Simulation summary

Sc-Rh-In compound ScRhIn₅ (space group P4/mmm, tetragonal), neutral In-on-Sc antisite, 28-atom host supercell, chemical potentials taken from the elemental phases
functional: rMS-RPBEl
remark: doubtful: it includes the strain energy of another functional's geometry
E_f: 2.58 eV

Ba₂Zn₆Ge₃ (barium zinc germanide) (space group P-62m, hexagonal), (21-30)-oriented surface
functional: DFT (r2SCAN)
remark: perhaps lowered by a distortion
surface energy σ: 0.71 J m⁻²

Zr(SeO₃)₂ (space group P-3m1, trigonal)
functional: r2SCAN+rVV10
Se–O nearest-neighbor distance: 1.69 Å
Zr–O nearest-neighbor distance: 2.07 Å

AlCrO₃ (aluminum chromium oxide) (space group R-3, rhombohedral)
functional: r2SCAN+U
magnetic moment: 0.00 μB per atom

hexagonal boron nitride (0001)/hexagonal gallium(II) sulfide (0001) stack
functional: r2SCAN+rVV10
work of separation: 0.295 J m⁻²
closest atomic contact across the interface: 3.17 Å
dipole-induced potential shift at the interface: -0.140 eV

Mg₄La₄Al₃CdIn₄ (space group P-43m, cubic)
functional: hybrid DFT (HSE06)
mean density of states in a window of roughly ±0.4 eV centred on E_F: 0.427 states/eV per atom

Cr₄BC (space group I422, tetragonal)
functional: hybrid DFT (HSE06)
calculated bandgap: 0.00 eV

Ag₂AuPS₄ (space group Fmm2, orthorhombic), hole transport
functional: HSE06 + spin-orbit coupling
thermopower at room temperature for a doping level of 1e+18 cm⁻³: 521 uV/K
thermopower at room temperature for a doping level of 1e+19 cm⁻³: 326 uV/K
thermopower at room temperature for a doping level of 1e+20 cm⁻³: 159 uV/K
thermopower at room temperature for a doping level of 1e+21 cm⁻³: 83 uV/K